First-principles data

## orthorhombic Li5MnPt6 in Immm, #71
DFT-PBEsol results
remark: not the ground state
D(E) averaged from about 0.4 eV below to about 0.4 eV above E_F: 0.489 states/eV per atom
spin polarization near the Fermi level: 18.68 %
G_H: 52.59 GPa
isotropic Young's modulus in the Voigt–Reuss–Hill (VRH) scheme: 137.2 GPa
largest atomic spin magnetic moment: 3.421 μB
Poisson's ratio ν_H in the Hill approximation: 0.304

## orthorhombic YPdZn2Al in Imm2, #44
DFT-r2SCAN results
K_0: 96 GPa